{"compound": "ordered Hf0.25Zr0.75O2", "space_group": "P1, no. 1", "method": "PBEsol", "volume per atom [Å^3/atom]": 11.6}
{"compound": "CaRh2In3", "space_group": "Cmcm, no. 63", "method": "r2SCAN", "resistivity–mean free path product along the worst axis [×10⁻¹⁶ Ω m²]": 28.7}
{"compound": "C14H19NO5", "space_group": "P1, no. 1", "method": "HSE06", "theoretical minimum vertical gap between the valence and conduction bands [eV]": 4.62, "bandgap calculated with spin–orbit coupling (SOC) [eV]": 4.62}
{"compound": "Y8Cu", "space_group": "P-62m, no. 189", "method": "r2SCAN", "bulk elastic modulus [GPa]": 44}
{"compound": "Pd8Si2P", "space_group": "C2/m, no. 12", "method": "r2SCAN", "electronic density of states at the Fermi level N(E_F) [per eV per atom]": 0.30}
{"compound": "Ti4Sn2CO", "space_group": "P-3m1, no. 164", "method": "r2SCAN", "per-atom electron population of the occupied C(2p) states": 3.4, "C 2p-band center vs. E_F (occupied states) [eV]": -3.68, "per-atom electron population of the occupied O(2p) states": 4.9, "O 2p-band center vs. E_F (occupied states) [eV]": -7.98}
{"compound": "CuCF6", "space_group": "P21, no. 4", "method": "r²SCAN+rVV10", "volume per atom [Å^3/atom]": 12.2}
{"compound": "NaSn2(AsO4)3", "space_group": "R-3c, no. 167", "method": "r2SCAN", "distance between the nearest arsenic and oxygen atoms [Å]": 1.67, "distance between the nearest tin and oxygen atoms [Å]": 2.02, "distance between the nearest sodium and oxygen atoms [Å]": 2.44}
{"compound": "Hf2IrAl3", "space_group": "R-3m, no. 166", "system": "V_Ir× defect, 24-atom supercell, elemental reference states", "method": "LDA", "formation enthalpy [eV]": 3.57}
{"compound": "CdAl2O4", "space_group": "Imma, no. 74", "system": "+4.5% (001) biaxial strain", "method": "PBEsol", "hole effective mass (harmonic mean over directions) [m₀]": 1.085, "strain energy per atom [meV per atom]": 29.93, "direction-averaged in-plane stress σ_ip (positive for tension) [GPa]": 9.355}
{"compound": "Ga/Ge(111)", "method": "r2SCAN", "areal energy density of the interface [J/m²]": 0.560}
{"compound": "tungstenite (WS2)", "space_group": "P63/mmc, no. 194", "system": "Ta_W defect", "method": "r²SCAN+rVV10 with HSE06 band edges", "transition level ε(0/−1) measured from the VBM [eV]": 0.10, "transition level ε(0/−1) measured down from the CBM [eV]": 1.56}
{"compound": "MgCd3Zn2O6", "space_group": "R3", "system": "neutral O vacancy (site 1 of 4), 24-atom cell, from the pure elements", "method": "HSE06", "remark": "doubtful: it includes the strain energy of another functional's geometry", "formation enthalpy [eV]": 2.25}
{"compound": "MgCd3Te4", "space_group": "P3m1", "system": "+2% uniaxial strain along [1-100], other dimensions held", "method": "r2SCAN", "strain energy per atom [meV per atom]": 2.519, "tension-positive uniaxial stress [GPa]": 1.144}
{"compound": "Cs2Na(NH2)3", "space_group": "P42/m, no. 84", "method": "r2SCAN", "principal component of the electric field gradient at the sodium site [×10²¹ V/m²]": 0.68, "η_Q(Na)": 0.63, "magnitude of the Na quadrupole coupling constant [MHz]": 1.70, "highest nuclear quadrupole resonance frequency of sodium [MHz]": 0.905}
{"compound": "Ta3I7(001)/HgCdTe2(001) [zincblende (100)] interface", "method": "r²SCAN+rVV10 with HSE06 band edges", "hole barrier from the film into the substrate [eV]": -0.79, "electron barrier from the substrate into the film [eV]": 0.02}
{"compound": "Ba2AuAs3", "space_group": "Fmmm, no. 69", "method": "r²SCAN+rVV10", "resistivity–mean free path product along the worst axis [×10⁻¹⁶ Ω m²]": 84.6}
{"compound": "NaF(100)/P(010) interface", "method": "r²SCAN+rVV10", "work of separation W_sep [J/m²]": 0.265, "minimum interfacial distance [Å]": 3.16, "interface dipole barrier [eV]": -0.289}
{"compound": "Zn2GaPN4", "space_group": "I-4, no. 82", "system": "+2% (001) biaxial strain", "method": "PBEsol+U", "volume per atom [Å^3/atom]": 10.3}
{"compound": "Ca2PdNbO6", "space_group": "P21/m", "method": "HSE06", "largest sphere-integrated Pd moment magnitude [Bohr magnetons]": 0.58, "largest sphere-integrated O moment magnitude [Bohr magnetons]": 0.10}
{"compound": "C7H8O2S", "space_group": "P21/c, no. 14", "system": "V_O× defect, 4e site (0.04, 0.6, 0.18), under O-rich conditions", "method": "r²SCAN+rVV10", "unrelaxed formation energy E_f [eV]": 2.63, "ΔM_net [Bohr magnetons]": 0.0}
{"compound": "BaMn2In2", "space_group": "I4/mmm, no. 139", "method": "r2SCAN", "heat of formation [eV per atom]": -0.19}
{"compound": "Sr3Fe2O5", "space_group": "Immm", "system": "(011) surface, ending in half a plane of O over Fe, O and Sr", "method": "r²SCAN+U", "occupied surface-state energy referenced to the valence band top [eV]": 0.10, "direction-averaged surface stress (tensile positive) [N/m]": -0.1}
{"compound": "chalcopyrite CdSnSb2", "method": "r²SCAN+rVV10", "D_calc [g cm⁻³]": 5.71, "energy above the convex hull of competing phases [meV per atom]": -6, "E_coh per atom [eV per atom]": 2.63, "DOS(E_F) [per eV per atom]": 0.00}
{"compound": "MgMnP", "space_group": "P4/nmm, no. 129", "method": "r²SCAN+SOC", "net magnetization [μB per atom]": 0.82}
{"compound": "Cr4GaC2As", "space_group": "P-6m2", "method": "r2SCAN", "J_s [T]": 0.009, "DOS spin polarization at E_F [%]": 70}
{"compound": "two-layer MgIn2Se4", "method": "r²SCAN+rVV10", "remark": "this method failed a lab check: work of separation", "ideal work of separation [J/m²]": 0.252}
{"compound": "Hf4Ru3Rh", "space_group": "Pmmm, no. 47", "method": "r2SCAN", "principal component of the electric field gradient at the rhodium site [×10²¹ V/m²]": 0.98, "η_Q(Rh)": 0.56}
{"compound": "MgCd2Te3", "space_group": "Cc, no. 9", "system": "Te_Cd defect, site 4a: 0.0 0.42 0.0", "method": "r²SCAN+rVV10 with HSE06 band edges", "transition level ε(−1/−2) measured from the VBM [eV]": 1.54, "transition level ε(−1/−2) measured down from the CBM [eV]": 0.61}
{"compound": "Sr4SbP2", "space_group": "I-42d", "method": "r²SCAN+rVV10", "per-atom electron population of the occupied Sb(5s) states": 1.8, "Sb 5s-band center vs. E_F (occupied states) [eV]": -7.96, "per-atom electron population of the occupied Sb(5p) states": 4.7, "Sb 5p-band center vs. E_F (occupied states) [eV]": -0.98, "per-atom electron population of the occupied P(3p) states": 4.8, "P 3p-band center vs. E_F (occupied states) [eV]": -0.91}
{"compound": "Mg4IrPtAl2", "space_group": "P-6m2, no. 187", "system": "+2% (0001) biaxial strain", "method": "HSE06", "N(E) within ~0.2 eV of E_F [states/eV per atom]": 0.366, "direction-averaged in-plane stress σ_ip (positive for tension) [GPa]": 4.538}
{"compound": "NbSbO4", "space_group": "Cm", "method": "r2SCAN", "average partial charge on niobium by Bader partitioning [e]": 2.84, "average partial charge on antimony by Bader partitioning [e]": 2.02, "average partial charge on oxygen by Bader partitioning [e]": -1.21}